[DD-RSH-CAM] barium zirconium borate in R3̄, K substituting for Ba (remark: further charges may be stable): (0/-1) charge transition level above the VBM = 1.81 eV, (0/-1) charge transition level below the CBM = 6.36 eV
[r²SCAN+rVV10 with HSE06 band edges] ZnIn₂TeSe₃ in P1, Ni substituting for Zn: (+1/0) charge transition level above the VBM = 0.00 eV, (+1/0) charge transition level below the CBM = 1.66 eV, (0/-1) charge transition level above the VBM = 1.30 eV, (0/-1) charge transition level below the CBM = 0.36 eV
[r²SCAN+rVV10 with HSE06 band edges] CsOH·3H₂O in P2₁/c, Sr substituting for Cs: (+1/0) charge transition level above the VBM = 6.12 eV, (+1/0) charge transition level below the CBM = 0.39 eV
[DD-RSH-CAM] spinel Y₂MgSe₄, Y interstitial (remark: further charges may be stable): (+3/+2) charge transition level above the VBM = 2.04 eV, (+3/+2) charge transition level below the CBM = 0.62 eV, (+2/+1) charge transition level above the VBM = 2.42 eV, (+2/+1) charge transition level below the CBM = 0.24 eV, (+1/0) charge transition level above the VBM = 2.63 eV, (+1/0) charge transition level below the CBM = 0.04 eV
[r²SCAN with HSE06 band edges] Bi2Mo3O12 in P21/c, Sn on Bi's site, site 4e at 0.09 0.13 0.42: (+1/-1) charge transition level above the VBM = 2.13 eV, (+1/-1) charge transition level below the CBM = 1.55 eV
[HSE06] strontium orthogermanate in P2₁/c, H in an interstitial position: (+1/-1) charge transition level above the VBM = 4.06 eV, (+1/-1) charge transition level below the CBM = 1.46 eV
[r²SCAN+rVV10 with HSE06 band edges] Cu2BeSiTe4 in I-42m, Be on Si's site (remark: further charges may be stable): (-1/-2) charge transition level above the VBM = 0.14 eV, (-1/-2) charge transition level below the CBM = 0.67 eV
[PBE0] monoclinic hafnium oxide, S–Ti complex (S_O–Ti_Hf): (+4/+2) charge transition level above the VBM = 2.25 eV, (+2/0) charge transition level above the VBM = 2.40 eV, (0/-1) charge transition level above the VBM = 4.19 eV, (-1/-2) charge transition level above the VBM = 5.62 eV